Calculated properties

| Crystal | Space group | Case | Functional | Result | expt. |
|---|---|---|---|---|---|
| Ir3 O8 Sr2 | C2/m, no. 12 | - | r²SCAN | distance to the next valence band of its spin 0.16 eV | - |
| C7H8N4S | P2_1, no. 4 | (001) in-plane biaxial strain of -1% | HSE06+D3 | calculated smallest direct gap 3.862 eV | - |
| B3 Hf1 Ta1 | Cmcm, no. 63 | - | r²SCAN | colour CIELAB (L*) 77; colour CIELAB (a*) 0.00; colour CIELAB (b*) 2; colour CIELAB (C*) 2 | - |
| Bi2 Cd1 In1 Rb1(101) slab | P2_1/m, no. 11 | - | r²SCAN+rVV10 | work function 4.0 eV | - |
| K2 Mn1 O8 Sn3 | R3m, no. 160 | - | HSE | calculated least direct gap 2.19 eV; calculated band gap with spin-orbit coupling 2.19 eV | - |
| C5H7CdCl2N3O3 | P-1, no. 2 | - | HSE | calculated least direct gap 3.25 eV; calculated band gap with spin-orbit coupling 3.23 eV | - |
| Ge1 I8 Rb3 Tl3 | R-3m, no. 166 | - | r²SCAN+rVV10 | nearest neighbours (Ge–I) 3.05 Å; nearest neighbours (Tl–I) 3.48 Å; nearest neighbours (Rb–I) 3.58 Å | - |
| Mg4Pd3Cd | R-3m | - | optPBE-vdW | calculated band gap 0.0 eV | - |
| C4 Si1 Ti6 | Cmcm, no. 63 | - | r²SCAN | reflectance (450 nm) 50 %; reflectance (550 nm) 49 %; reflectance (633 nm) 51 %; reflectance (650 nm) 50 % | - |
| Al1 Pd6 Sn1 | P4/mmm, no. 123 | - | r²SCAN | colour CIELAB (L*) 85; colour CIELAB (a*) -2; colour CIELAB (b*) 1; colour CIELAB (C*) 2 | - |
| As4 Ca3 Ga2 | Pnnm, no. 58 | - | r²SCAN | gap slope with pressure -7.8 meV/GPa; calculated gap slope with log volume 0.38 eV; calculated least direct gap slope with log volume 0.38 eV; hydrostatic bulk modulus 48.9 GPa | - |
| Ba1 Ni1 O3 | P6_3mc, no. 186 | Ti_Ba, 1 of 6 replaced | r²SCAN | net spin moment of the cell 2 μB; largest spin moment on one atom 0.597 μB | - |
| anglesite (PbSO4) | Pnma | - | r²SCANh | energy of formation -1.6 eV per atom | formation enthalpy = -219.9 kcal/mol (BaSO4 type, 298 K) |
| TaMo5 | P-3m1 | - | EAM (force field) | bulk modulus 258 GPa | - |
| Co2 O7 P2 | P2_1/c, no. 14 | absolute temperature 300 K | r²SCAN+U | lattice thermal conductivity within one 100 nm grain (a) 1.5 W/(m K); lattice thermal conductivity within one 100 nm grain (b) 1.6 W/(m K); lattice thermal conductivity within one 100 nm grain (c) 1.4 W/(m K) | - |
| Ag1 Cu1 Ge2 Li4(101) slab | I-42d, no. 122 | - | r²SCAN+rVV10 | surface energy 1.1 J/m² | - |